First-principles data

VASP (LDA) run on ballistically displaced Ge in GaN subjected to +2% strain finished: threshold electron energy E_th for atomic displacement = 528 keV, E_FP = 11.2 eV, energy barrier to the displaced atom's return = 0.904 eV, relaxation volume Ω_rel of the pair = 19.2 Å3